Q: What does a learned potential, harmonic, on a structure that the potential relaxed and DFT didn't give for CaAl (space group Pm-3m)?
A: The upper-to-lower edge frequency ratio of the lowest phonon band gap (machine-learning potential, 1 if no gap) is 1, the vibrational zero-point energy calculated with a machine learning force field is 31.3 meV per atom and the MLIP vibrational entropy S_vib at 298 K is 65.8 J/(mol K).

Task: estimate the PET-MAD, harmonic (on a structure that the potential relaxed and DFT didn't) result for monoclinic LiHgBS3 (space group No. 9).
Answer: upper-to-lower edge frequency ratio of the lowest phonon band gap (machine-learning potential, 1 if no gap) 1.13, vibrational zero-point energy calculated with a machine learning force field 55.0 meV per atom, MLIP vibrational entropy S_vib at 298 K 173.4 J/(mol K) and MLIP harmonic CV(298 K) 121.8 J/(mol K)

Task: estimate the a learned potential, harmonic, on a structure that the potential relaxed and DFT didn't result for orthorhombic LuBeF5 (space group No. 62).
Answer: upper-to-lower edge frequency ratio of the lowest phonon band gap (machine-learning potential, 1 if no gap) 1.09, vibrational zero-point energy calculated with a machine learning force field 65.1 meV per atom and MLIP vibrational entropy S_vib at 298 K 156.1 J/(mol K)

Task: estimate the PET-MAD, harmonic (on a structure that the potential relaxed and DFT didn't) result for triclinic CsTl4F5 (space group No. 2).
Answer: upper-to-lower edge frequency ratio of the lowest phonon band gap (machine-learning potential, 1 if no gap) 1, vibrational zero-point energy calculated with a machine learning force field 20.0 meV per atom, MLIP vibrational entropy S_vib at 298 K 488 J/(mol K) and MLIP harmonic CV(298 K) 242 J/(mol K)